Simulation summary

crystal & symmetry & functional & result \\
\hline
CuI$_{2}$ & P4$_{2}$/nmc, no. 137 & rVV10 & volume of the unit cell (6 atoms) 195.9 Å³ \\
Cd$_{2}$TeO$_{5}$ & C2/c, no. 15 & r²SCAN & volume of the unit cell 411.8 Å³; number of atoms in the cell 32 \\